## Ag2Zr(SeO3)2F2 (space group Cmce), Al on Zr's site
r²SCAN with HSE06 band edges results
remark: further charges may be stable
(0/−) acceptor level above the valence band: 1.17 eV
(0/−) acceptor level below the conduction band: 2.58 eV